DFT results

DFT-r2SCAN predicts that V7W2Mo2 (space group C2/m, no. 12) has a volume of the unit cell of 310.5 Å³, a number of atoms in the cell of 22 and a volume per atom of 14.11 Å³.

DFT-PBEsol gives magnesium phosphide (space group C2/m, no. 12) a volume of the unit cell (Z = 6) of 592.5 Å³.

MACE-MPA-0 (machine-learned potential) gives molybdenum mononitride (space group P63/mmc, no. 194) a volume of the unit cell (8 atoms) of 79.48 Å³ and a volume per atom of 9.935 Å³.

DFT-r2SCAN predicts that Ca4H5(NH)(NH2) (space group Cm, no. 8) has a volume of the unit cell of 332.6 Å³ and a number of atoms in the cell of 28.